Simulation summary

phonons alone in r2SCAN, at 300 K predicts that ScRh3 [Pm-3m, no. 221] has an electron mean free path λ at 300 K (r2SCAN, with any SOC correction) of 6.6 nm and a phonon-limited electrical resistivity at 300 K (r2SCAN, including any spin-orbit correction) of 14.06 micro-ohm cm.
the Boltzmann equation for a metal (on r2SCAN's electron-phonon coupling, with PBEsol's spin-orbit correction) predicts that YMg2Pt [Cmcm, no. 63] has an electron mean free path λ at 300 K (r2SCAN, with any SOC correction) of 6.5 nm, a phonon-limited electrical resistivity at 300 K of 36.75 micro-ohm cm, a r2SCAN square-wire resistivity ρ (w = 8 nm, T = 300 K, any SOC correction included) of 35.5 micro-ohm cm, a r2SCAN Drude scattering time τ of electrons at 300 K, including any SOC correction of 12.7 fs, a r2SCAN electrical resistivity anisotropy ratio (max/min, including any SOC correction) of 3.02 and a lowest principal value of ρe-ph at 300 K from r2SCAN with any correction for spin-orbit interaction of 22.68 micro-ohm cm.
the Boltzmann equation for a metal (on r2SCAN's electron-phonon coupling, with PBEsol's spin-orbit correction) gives ScTe4 [P4/mcc] an electron mean free path λ at 300 K (r2SCAN, with any SOC correction) of 3.6 nm, a phonon-limited electrical resistivity at 300 K (r2SCAN, including any spin-orbit correction) of 93.05 micro-ohm cm, a r2SCAN square-wire resistivity ρ (w = 8 nm, T = 300 K, any SOC correction included) of 84.4 micro-ohm cm, a r2SCAN Drude scattering time τ of electrons at 300 K, including any SOC correction of 6.4 fs, a ratio of the largest to the smallest principal resistivity of 24.89 and a smallest principal value of the phonon-limited resistivity tensor at 300 K of 63.28 micro-ohm cm.
phonons alone in r2SCAN, at 300 K gives In3S4 [Fd-3m] an electron mean free path λ at 300 K (r2SCAN, with any SOC correction) of 1.8 nm and a phonon-limited electrical resistivity at 300 K of 145.25 micro-ohm cm.